compound & symmetry & functional & result \\
\hline
MgS & F-43m & PET-OMat-S (machine-learned potential) & unit cell volume (Z = 4) 184.8 Å³ \\
SrCuSi3 & I4mm & rSCAN & unit-cell volume (Z = 2) 179.1 Å³; volume per atom 17.91 Å³ \\
SnTi₂CaO₆ & P2₁/m, monoclinic & r²SCAN & unit-cell volume 232.2 Å³; number of atoms in the cell 20 \\
Hf6Sn2O & Fm-3m & r²SCAN & cell volume V (36 atoms) 697.0 Å³ \\
VMn₃Na₂O₈ & R3̄m, rhombohedral & MACE-MPA-0 (machine-learned potential) & unit cell volume (hexagonal axes, Z = 3) 500.8 Å³ \\
ZnMgCdTe₃ & Cc, monoclinic & PBEsol & volume of the unit cell 760.5 Å³; number of formula units Z 4; volume per atom 31.69 Å³ \\
CaZrN2 & R-3m & r²SCAN & cell volume (hexagonal axes, Z = 3) 159.4 Å³ \\
BaO2 & Cmcm & SevenNet-l3i5 (machine-learned potential) & cell volume V 261.0 Å³; number of atoms in the cell 12 \\
CaMg2Sb2 & P-3m1 & PBEsol & unit cell volume (Z = 1) 139.3 Å³; volume per atom 27.86 Å³ \\
CsP₂ON₃ & Imma, orthorhombic & r²SCAN+rVV10 & unit cell volume 399.8 Å³; number of atoms in the cell 28; volume per atom 14.28 Å³ \\
Ge3C2 & Cm & PET-OMat-S (machine-learned potential) & volume of the conventional unit cell (Z = 4) 283.5 Å³ \\
Ga₂MoTi₈ & Immm, orthorhombic & r²SCAN & cell volume (Z = 2) 369.6 Å³ \\